First-principles data

DFT (PBEsol) gives rhombohedral AlInPSb in R3m (+2.4% uniaxial strain along [1-100], other dimensions held) an energy difference ΔE with respect to the unstrained lattice of 4.281 meV atom⁻¹ and an axial stress under uniaxial loading (tensile positive) of 2.177 GPa.
DFT (PBEsol) predicts that tetragonal InCoTiHf in P4mm (+2% uniaxial strain along [110]) has a net spin moment of 0.00 μB/atom.
r²SCAN and r²SCAN+rVV10 predicts that elpasolite ScKCs2Cl6 in Fm-3m (remark: has imaginary modes) has an ε_inf of 2.68, an index of refraction (n) of 1.64, a birefringence magnitude of 0.000, a below-bandgap Fresnel reflectance of 0.058, an αel of 27.0 Å³ per formula unit and a highest infrared-active longitudinal optical mode frequency of 357 cm^-1.
r2SCAN meta-GGA predicts that trigonal Ga2Ir2MgLa in P-3m1 has a La 5d partial density of states at the Fermi level per eV per La atom of 0.26, a La 4f partial density of states at the Fermi level per eV per La atom of 0.060, an Ir 5d partial density of states at the Fermi level per eV per Ir atom of 0.32, a Ga 4s partial density of states at the Fermi level per eV per Ga atom of 0.039 and a Ga 4p partial density of states at the Fermi level per eV per Ga atom of 0.34.